DFT results

formula, space group, method, result
triclinic W4NbTa, "P-1, triclinic", r²SCAN+rVV10, conventional cell volume 196.4 Å³; number of formula units Z 2
rhombohedral InRu4Hf3, "R-3m, rhombohedral", DFT (r2SCAN), unit cell volume (hexagonal axes) 399.8 Å³; number of formula units Z 3; volume per atom 16.66 Å³
La2MoO6, I-42m, DFT-PBEsol, unit cell volume 291.6 Å³; number of atoms in the cell 18; volume per atom 16.20 Å³
In2AlGa3Sb6, P1, DFT-PBEsol, unit cell volume 366.4 Å³; number of formula units Z 1
trigonal FeLiS2, "P-3m1, trigonal", DFT-PBE, unit-cell volume (Z = 1) 57.39 Å³; volume per atom 14.35 Å³
orthorhombic ordered Ta1.5Nb1.5S2, "Amm2, orthorhombic", rev-vdW-DF2, conventional cell volume 348.3 Å³; number of atoms in the cell 20; volume per atom 17.41 Å³
tetragonal BiZrTh, "I4/mmm, tetragonal", DFT-PBEsol, unit cell volume (12 atoms) 327.7 Å³
trigonal Bi2Sr2Ba, "P-3m1, trigonal", r²SCAN+rVV10, cell volume 218.9 Å³; number of formula units Z 1
trigonal Bi2Ca3, "P-3m1, trigonal", r²SCANh, volume of the conventional unit cell (5 atoms) 178.6 Å³
tetragonal Ag2MgGeSe4, "I-42m, tetragonal", DFT-PBEsol, cell volume (16 atoms) 404.8 Å³; volume per atom 25.30 Å³
orthorhombic GeSi5C6, "Pmm2, orthorhombic", GFN1-xTB (tight binding), unit cell volume (12 atoms) 137.1 Å³; volume per atom 11.43 Å³
tetragonal NaF, "P42/mcm, tetragonal", r²SCAN+rVV10, unit cell volume 857.0 Å³; number of formula units Z 32
tetragonal GaInZn, "P4/nmm, tetragonal", r²SCAN+D3(BJ)-ATM, unit cell volume (6 atoms) 115.9 Å³; volume per atom 19.32 Å³
rhombohedral Tl3AsSe3, "R3m, rhombohedral", PET-OMat-S (machine-learned potential), unit cell volume (hexagonal axes) 658.8 Å³; number of atoms in the cell 21
LuScInF7, Amm2, SevenNet-0 (machine-learned potential), unit cell volume (20 atoms) 316.4 Å³
rhombohedral TiTe2, "R-3m, rhombohedral", r²SCAN+rVV10, "cell volume V (hexagonal axes, Z = 3) 254.3 Å³"